DFT results

| Formula | Space group | System | Theory | Remark | E_vac − E_VBM [eV] |
|---|---|---|---|---|---|
| Cs3SmP2S8 | P21/c | (001) surface, ending in Cs over S, from the bulk band edges | HSE | 4f levels left out | 4.63 |